Computed values

We ran r2SCAN+rVV10 on C₈H₁₇NSSi (P1̄) and found that its electron density-of-states effective mass is 3.9 m_e, its effective DOS N_c (T = 300 K) is 2e+20 cm⁻³, its energy difference between the first and second conduction bands is 0.23 eV, its effective mass of holes is 17 m_e, its density-of-states mass m_d* for holes is 9.4 m_e and its N_v at 300 K is 7.3e+20 cm⁻³. When SrTi₄O₉ (P4/n) is calculated with DFT-r2SCAN, the κ_ph,a (300 K, r2SCAN BTE) is 7.91 W m-1 K-1, the lattice contribution to the thermal conductivity along b at 300 K (Boltzmann transport, r2SCAN meta-GGA) is 7.91 W m-1 K-1, the c-axis lattice thermal conductivity at 300 K from the Boltzmann transport equation with r2SCAN is 3.49 W m-1 K-1, the Λ at κ_cum/κ_L = 0.5 (r2SCAN phonon BTE, 300 K) is 45.7 nm, the isotopically pure average lattice thermal conductivity at 300 K (r2SCAN, BTE) is 6.50 W m-1 K-1 and the 4-phonon to total scattering rate ratio for heat-carrying modes (phonon BTE, r2SCAN, 300 K) is 5.2 %. When the (100) AgBiF₄ surface (P4/mmm) (terminated by half a layer of BiF₂ over AgF₂) is calculated with DFT-r2SCAN, the directionally averaged tensile surface stress is 0.7 N/m. We ran r2SCAN+rVV10 on RbTeSe (C2) and found that its electric field gradient V_zz at Te is -81.4 ×10²¹ V/m², its Te quadrupolar asymmetry parameter η_Q is 0.27, its electric field gradient V_zz at Se is 51.2 ×10²¹ V/m² and its Se quadrupolar asymmetry parameter η_Q is 0.27. We ran r2SCAN+rVV10 on C6H6I2N2O (P-1) and found that its elastic modulus c11 is 15.6 GPa, its elastic modulus c12 is 9.3 GPa, its elastic modulus c13 is 8.9 GPa, its elastic modulus c22 is 16.4 GPa, its elastic modulus c23 is 16.7 GPa and its elastic modulus c33 is 62.1 GPa. When p-type carriers in CaV₂O₂F₈ (C2/m) is calculated with HSE06 + spin-orbit coupling, the Seebeck coefficient α for a doping density of 1e+18/cm³ at 300 K is 749 uV/K, the Seebeck coefficient α for a doping density of 1e+19/cm³ at 300 K is 550 uV/K, the Seebeck coefficient α for a doping density of 1e+20/cm³ at 300 K is 352 uV/K and the Seebeck coefficient α for a doping density of 1e+21/cm³ at 300 K is 159 uV/K. When Ag₅Au₃S₄ (P1) is calculated with DFT-r2SCAN, the D_calc is 7.69 g/cm³, the decomposition energy (negative if stable) is 35 meV per atom and the cohesive energy E_c is 3.14 eV/atom. We ran DFT-r2SCAN on Li₄UTi₃S₈ (R3̄m) and found that its calculated electronic band gap is 0.09 eV. When the (110) LiPdCu surface (P4mm) is calculated with DFT-r2SCAN, the work function φ is 3.95 eV. We ran r2SCAN+rVV10 on the (101̄0) CdS surface (P6₃mc) (terminated by half a layer of CdS over CdS, from the bulk band edges) and found that its surface ionization potential (IP) is 6.38 eV. In the lab, CdS (phase not stated) shows a surface ionisation energy of 7.26 eV (photothreshold). We ran DFT-r2SCAN on Ag2SnTe2S (Cc) and found that its D_calc is 5.74 g/cm³, its decomposition energy (negative if stable) is 46 meV per atom and its cohesive energy E_c is 2.92 eV/atom. We ran DFT-r2SCAN on Au3Sn2 (Fdd2) and found that its bare plasma frequency ω_pl is 5.29 eV, its Fermi-surface rms average of v_F is 9.10 ×10⁵ m/s, its ρλ is 17.2 ×10⁻¹⁶ Ω m², its lowest plasma frequency ω_p is 4.75 eV, its largest principal plasma frequency is 6.04 eV and its product of resistivity and electron mean free path along the most favourable axis is 14.1 ×10⁻¹⁶ Ω m². We ran r2SCAN + spin-orbit coupling on holes in SrBiO2Cl (Cmcm) and found that its maximum power factor divided by relaxation time at 300 K is 13 ×10¹⁰ W/(m K² s), its maximum power factor divided by relaxation time at 600 K is 22 ×10¹⁰ W/(m K² s) and its maximum power factor divided by relaxation time at 900 K is 29 ×10¹⁰ W/(m K² s). When Na₃LaPa₂Te₆ (C2/m) is calculated with r2SCAN+rVV10, the average volume per atom is 32.5 A^3/atom. We ran DFT-r2SCAN on WCrIr₆ (P4/mmm) and found that its magnetization is 0.22 T and its spin polarization at the Fermi level is 46 %. When Ni (111)/ZnAl₂O₄ (001) is calculated with r2SCAN+rVV10 (remark: this method failed a lab check: a work of adhesion's change between two substrates), the work of interfacial separation per unit area is 1.56 J/m², the W_adh (upper limit 2 × metal surface energy) is 1.56 J/m² and the contact angle (CA) is 112 °.